Computed values

r2SCAN+U predicts that K3USi2O8 [No. 164] has a ΔE_hull of 48 meV per atom and a D_calc of 4.02 g/cm^3.